Calculated properties

## RbTlBe2F6 (space group Imma)
DFT (r2SCAN) results
electron m* (∥ a): 0.31 m_e
electron effective mass along b: 15 m_e
electron effective mass along c: 21 m_e